Task: estimate the HSE result for orthorhombic VNbAl₂O₈ in Pmma, no. 51 (ε_biax = +1.2% in the (001) plane).
Answer: longest O bond length in the first coordination shell 1.839 Å and (001) out-of-plane strain -1.979 %

Task: estimate the HSE result for Cd2HfO4 in C2/m (+0.75% biaxial strain in the (001) plane).
Answer: longest O bond length in the first coordination shell 2.259 Å and (001) out-of-plane strain -0.102 %

Q: What does r²SCAN+D3(BJ) give for monoclinic RuO₄ in C2/c, no. 15 (external pressure of 3 GPa)?
A: The longest O bond length in the first coordination shell is 1.687 Å and the volumetric change is -11.25 %.

Task: estimate the r²SCAN+rVV10 result for orthorhombic MoO₃ in Cmcm, no. 63 (uniaxial [100] strain of +1%).
Answer: longest O bond length in the first coordination shell 1.935 Å and average Poisson strain -0.150 %